Task: estimate the DD-PBE0 result for Al₄BP₅ in R3m.
Answer: theoretical direct gap E_g,dir 1.864 eV

Q: What does DD-r²SCANH give for orthorhombic perovskite potassium metaniobate (biaxial ε_∥ = -0.8%, (010) plane)?
A: The theoretical direct gap E_g,dir is 5.092 eV.

Task: estimate the BLYP result for ordered CdSe₀.₅Te₀.₅(010) surface in Pmc2₁ (thickness t = 7.7 Å).
Answer: theoretical direct gap E_g,dir 1.004 eV

Task: estimate the HSE06 result for LiTaIrAl in F-43m (+4.5% biaxial strain in the (001) plane).
Answer: theoretical direct gap E_g,dir 1.656 eV